r2SCAN predicts that TiRhPdSn (I$\bar{4}$m2) (remark: metallic, and in good metals electrons carry most of the heat) has a B/G of 3.27, a longitudinal sound velocity of 5.06 km s⁻¹, a shear wave velocity of 2.36 km s⁻¹, an average elastic wave velocity v$_m$ of 2.66 km s⁻¹, a T$_{Debye}$ of 314 K and a κ$_L$,min of 0.86 W m-1 K-1. r2SCAN gives Ca4Au10In3 (Cmce) (remark: metallic, and in good metals electrons carry most of the heat) a B/G of 2.91, a longitudinal sound velocity of 3.23 km s⁻¹, a shear wave velocity of 1.57 km s⁻¹, an average elastic wave velocity v$_m$ of 1.76 km s⁻¹, a T$_{Debye}$ of 190 K and a κ$_L$,min of 0.47 W m-1 K-1. r2SCAN predicts that CuZnSb (F$\bar{4}$3m) (remark: metallic, and in good metals electrons carry most of the heat) has a B/G of 3.08, a longitudinal sound velocity of 4.08 km s⁻¹, a shear wave velocity of 1.94 km s⁻¹, an average elastic wave velocity v$_m$ of 2.18 km s⁻¹, a T$_{Debye}$ of 246 K and a κ$_L$,min of 0.63 W m-1 K-1. r2SCAN gives AgIn$_2$F$_7$ (R$\bar{3}$m) a B/G of 4.02, a longitudinal sound velocity of 4.57 km s⁻¹, a shear wave velocity of 1.98 km s⁻¹, an average elastic wave velocity v$_m$ of 2.23 km s⁻¹, a T$_{Debye}$ of 281 K and a κ$_L$,min of 0.85 W m-1 K-1. r2SCAN predicts that Ag$_2$CuRhF$_6$ (P2$_1$/c) has a B/G of 7.67, a longitudinal sound velocity of 4.08 km s⁻¹, a shear wave velocity of 1.36 km s⁻¹, an average elastic wave velocity v$_m$ of 1.55 km s⁻¹, a T$_{Debye}$ of 197 K and a κ$_L$,min of 0.69 W m-1 K-1. r2SCAN gives Ba2LaAuO6 (Fm-3m) a B/G of 2.35, a longitudinal sound velocity of 5.26 km s⁻¹, a shear wave velocity of 2.74 km s⁻¹, an average elastic wave velocity v$_m$ of 3.07 km s⁻¹, a T$_{Debye}$ of 363 K and a κ$_L$,min of 0.95 W m-1 K-1. r2SCAN predicts that CaHf4Rh5 (P4/mmm) (remark: metallic, and in good metals electrons carry most of the heat) has a B/G of 2.74, a longitudinal sound velocity of 4.02 km s⁻¹, a shear wave velocity of 1.99 km s⁻¹, an average elastic wave velocity v$_m$ of 2.24 km s⁻¹, a T$_{Debye}$ of 254 K and a κ$_L$,min of 0.65 W m-1 K-1. r2SCAN gives CuCoAlSe$_4$ (P4$_1$22) (remark: metallic, and in good metals electrons carry most of the heat) a B/G of 2.82, a longitudinal sound velocity of 4.72 km s⁻¹, a shear wave velocity of 2.32 km s⁻¹, an average elastic wave velocity v$_m$ of 2.60 km s⁻¹, a T$_{Debye}$ of 290 K and a κ$_L$,min of 0.73 W m-1 K-1. r2SCAN gives Ca5GaAl4Si5 (P-6m2) (remark: metallic, and in good metals electrons carry most of the heat) a B/G of 1.42, a longitudinal sound velocity of 6.62 km s⁻¹, a shear wave velocity of 3.99 km s⁻¹, an average elastic wave velocity v$_m$ of 4.42 km s⁻¹, a T$_{Debye}$ of 469 K and a κ$_L$,min of 1.0 W m-1 K-1. r2SCAN predicts that HfCuGaGe (P4/nmm) (remark: metallic, and in good metals electrons carry most of the heat) has a B/G of 1.71, a longitudinal sound velocity of 4.73 km s⁻¹, a shear wave velocity of 2.71 km s⁻¹, an average elastic wave velocity v$_m$ of 3.01 km s⁻¹, a T$_{Debye}$ of 355 K and a κ$_L$,min of 0.88 W m-1 K-1. r2SCAN predicts that La$_3$CuAg$_2$ (P4/mmm) (remark: metallic, and in good metals electrons carry most of the heat) has a B/G of 2.90, a longitudinal sound velocity of 3.31 km s⁻¹, a shear wave velocity of 1.61 km s⁻¹, an average elastic wave velocity v$_m$ of 1.81 km s⁻¹, a T$_{Debye}$ of 180 K and a κ$_L$,min of 0.41 W m-1 K-1. r2SCAN predicts that Sr$_2$PtAgSn$_2$ (Pmc2$_1$) (remark: metallic, and in good metals electrons carry most of the heat) has a B/G of 2.18, a longitudinal sound velocity of 3.58 km s⁻¹, a shear wave velocity of 1.91 km s⁻¹, an average elastic wave velocity v$_m$ of 2.13 km s⁻¹, a T$_{Debye}$ of 215 K and a κ$_L$,min of 0.47 W m-1 K-1. r2SCAN predicts that CaBi2TaO8 (Cmmm) (remark: metallic, and in good metals electrons carry most of the heat) has a B/G of 2.14, a longitudinal sound velocity of 5.60 km s⁻¹, a shear wave velocity of 3.00 km s⁻¹, an average elastic wave velocity v$_m$ of 3.35 km s⁻¹, a T$_{Debye}$ of 416 K and a κ$_L$,min of 1.1 W m-1 K-1. r2SCAN+rVV10 gives C$_{10}$H$_6$Ag$_2$N$_{10}$O$_6$ (C2/c) a B/G of 3.43, a longitudinal sound velocity of 3.77 km s⁻¹, a shear wave velocity of 1.73 km s⁻¹, an average elastic wave velocity v$_m$ of 1.95 km s⁻¹, a T$_{Debye}$ of 261 K and a κ$_L$,min of 0.82 W m-1 K-1. r2SCAN predicts that HfRuZn4 (F-43m) has a B/G of 1.65, a longitudinal sound velocity of 5.25 km s⁻¹, a shear wave velocity of 3.04 km s⁻¹, an average elastic wave velocity v$_m$ of 3.37 km s⁻¹, a T$_{Debye}$ of 415 K and a κ$_L$,min of 1.1 W m-1 K-1. r2SCAN predicts that LuPtGe (Pnma) (remark: metallic, and in good metals electrons carry most of the heat) has a B/G of 2.37, a longitudinal sound velocity of 4.08 km s⁻¹, a shear wave velocity of 2.12 km s⁻¹, an average elastic wave velocity v$_m$ of 2.37 km s⁻¹, a T$_{Debye}$ of 267 K and a κ$_L$,min of 0.66 W m-1 K-1. r2SCAN predicts that YRh$_2$B (P6$_2$22) (remark: metallic, and in good metals electrons carry most of the heat) has a B/G of 3.45, a longitudinal sound velocity of 5.35 km s⁻¹, a shear wave velocity of 2.45 km s⁻¹, an average elastic wave velocity v$_m$ of 2.76 km s⁻¹, a T$_{Debye}$ of 330 K and a κ$_L$,min of 0.92 W m-1 K-1. r2SCAN+rVV10 gives ordered Mg$_{0.5}$Cd$_{0.5}$SnAs$_2$ (I$\bar{4}$) a B/G of 2.26, a longitudinal sound velocity of 4.21 km s⁻¹, a shear wave velocity of 2.22 km s⁻¹, an average elastic wave velocity v$_m$ of 2.48 km s⁻¹, a T$_{Debye}$ of 244 K and a κ$_L$,min of 0.53 W m-1 K-1. r2SCAN predicts that Fe$_2$Pt (Immm) (remark: metallic, and in good metals electrons carry most of the heat) has a B/G of 2.91, a longitudinal sound velocity of 4.76 km s⁻¹, a shear wave velocity of 2.31 km s⁻¹, an average elastic wave velocity v$_m$ of 2.60 km s⁻¹, a T$_{Debye}$ of 326 K and a κ$_L$,min of 0.93 W m-1 K-1. r2SCAN predicts that La$_2$RuAgZn (P2$_1$/m) (remark: metallic, and in good metals electrons carry most of the heat) has a B/G of 4.39, a longitudinal sound velocity of 3.00 km s⁻¹, a shear wave velocity of 1.25 km s⁻¹, an average elastic wave velocity v$_m$ of 1.42 km s⁻¹, a T$_{Debye}$ of 146 K and a κ$_L$,min of 0.37 W m-1 K-1. r2SCAN predicts that SrLaZnRuO$_6$ (Pc) has a B/G of 2.53, a longitudinal sound velocity of 6.03 km s⁻¹, a shear wave velocity of 3.07 km s⁻¹, an average elastic wave velocity v$_m$ of 3.44 km s⁻¹, a T$_{Debye}$ of 443 K and a κ$_L$,min of 1.3 W m-1 K-1. r2SCAN+rVV10 gives Y$_5$Sb$_4$Te (Immm) (remark: metallic, and in good metals electrons carry most of the heat) a B/G of 1.58, a longitudinal sound velocity of 4.52 km s⁻¹, a shear wave velocity of 2.65 km s⁻¹, an average elastic wave velocity v$_m$ of 2.94 km s⁻¹, a T$_{Debye}$ of 283 K and a κ$_L$,min of 0.57 W m-1 K-1. r2SCAN gives NiCu$_2$Zn (Pmm2) (remark: metallic, and in good metals electrons carry most of the heat) a B/G of 2.57, a longitudinal sound velocity of 5.27 km s⁻¹, a shear wave velocity of 2.67 km s⁻¹, an average elastic wave velocity v$_m$ of 2.99 km s⁻¹, a T$_{Debye}$ of 394 K and a κ$_L$,min of 1.2 W m-1 K-1. r2SCAN+rVV10 predicts that IrTe$_6$I$_3$ (R$\bar{3}$c) has a B/G of 2.10, a longitudinal sound velocity of 2.26 km s⁻¹, a shear wave velocity of 1.22 km s⁻¹, an average elastic wave velocity v$_m$ of 1.36 km s⁻¹, a T$_{Debye}$ of 125 K and a κ$_L$,min of 0.25 W m-1 K-1.